Simulation summary

When interstitial O in LiCuCO3 [P21/c, no. 14] is calculated with r2SCAN with HSE06 band edges (remark: further charges may be stable), the E_rel (h⁺ capture at q = -2) is 0.51 eV, the ⟨ħω⟩ (h⁺ capture, initial q = -2) is 78 meV and the lower-bound Huang-Rhys factor for capture of a hole by the defect with charge -2 is 6.5.